DFT results

Crystal	Space group	Functional	n(C 2p) per atom summed over filled states	Centroid of the occupied C 2p PDOS (E<sub>VBM</sub> = 0) [eV]	n(H 1s) per atom summed over filled states	Centroid of the occupied H 1s PDOS (E<sub>VBM</sub> = 0) [eV]	n(O 2p) per atom summed over filled states	Centroid of the occupied O 2p PDOS (E<sub>VBM</sub> = 0) [eV]
C<sub>15</sub>H<sub>13</sub>ClN<sub>4</sub>O<sub>4</sub>	P-1	r2SCAN+rVV10	2.7	-4.82	0.7	-5.63	4.7	-3.30